LDA predicts that MgZr2Zn [P4/mmm] has a unit cell volume of 74.35 Å³, a number of formula units Z of 1 and a volume per atom of 18.59 Å³.

RPBE predicts that Ga3AlN4 [P-43m, No. 215] has a unit cell volume of 96.20 Å³ and a number of formula units Z of 1.

LDA predicts that TlAlSb2 [P-4m2, No. 115] has a unit cell volume of 128.8 Å³ and a number of atoms in the cell of 4.

PBEsol predicts that cubic Sr2WCdO6 has a unit cell volume of 551.3 Å³ and a number of formula units Z of 4.

rVV10 gives MgHfZnGa [Pmmm, No. 47] a unit cell volume (Z = 1) of 71.81 Å³.

r2SCAN gives zinc-blende ZnS a unit cell volume of 156.3 Å³ and a number of formula units Z of 4.

PBEsol gives Pb4C3Ge [Amm2, No. 38] a unit cell volume of 344.9 Å³, a number of atoms in the cell of 16 and a volume per atom of 21.56 Å³.

LDA gives nickel [Fm-3m, No. 225] a unit cell volume (4 atoms) of 40.19 Å³ and a volume per atom of 10.05 Å³.

PET-MAD-S 1.6+D3(BJ) (machine-learned potential) gives In4Al2N4AsP [Cm, No. 8] a unit cell volume of 407.5 Å³, a number of atoms in the cell of 24 and a volume per atom of 16.98 Å³.

r2SCAN predicts that lead dioxide [P-3m1, No. 164] has a unit cell volume of 45.51 Å³ and a number of atoms in the cell of 3.

PBEsol gives BaAu2SnS4 [I222, No. 23] a unit cell volume of 406.6 Å³ and a number of formula units Z of 2.

r2SCAN gives Li6Y2Mg11 [R-3m, No. 166] a unit cell volume (hexagonal axes) of 1290 Å³ and a number of formula units Z of 3.

r2SCAN predicts that In8Ga3Sn4 [P-4m2] has a unit cell volume of 382.8 Å³ and a number of formula units Z of 1.

r2SCAN predicts that LiAlSi2O6 [C2/c] has a unit cell volume (Z = 4) of 389.6 Å³.

r2SCAN gives YIr2Ga2 [I4/mmm, No. 139] a unit cell volume of 177.2 Å³, a number of atoms in the cell of 10 and a volume per atom of 17.72 Å³.

PET-OMat-S+D3(BJ) (machine-learned potential) gives MgCd2Zn3O6 [Cm, No. 8] a unit cell volume of 323.0 Å³ and a number of atoms in the cell of 24.